DFT results

| compound | space group | theory | isochoric specific heat at 298 K [J/(g K)] |
|---|---|---|---|
| orthorhombic Ca₂GaO₅Rh | Cmc2₁ | r2SCAN meta-GGA | 0.526 |
| Cu2MgGeSe4 | I-42m | r2SCAN meta-GGA | 0.348 |
| LuSBr | Pmmn | r2SCAN+rVV10 | 0.246 |
| rhombohedral lithium hydrogen fluoride | R3̄m | r2SCAN meta-GGA | 1.39 |
| Ba4GeI4 | C2/m | r2SCAN+rVV10 | 0.196 |
| trigonal BaGeO₆Te | P3̄1c | r2SCAN meta-GGA | 0.379 |
| CuC6O4N8H4 | P-1 | r2SCAN+rVV10 | 0.883 |
| Sr2NI | R-3m | r2SCAN+rVV10 | 0.296 |